## CsHF (C2/m)
SCAN+rVV10 results
remark: doubtful
mh* (harmonic average over directions): 2.272 m_0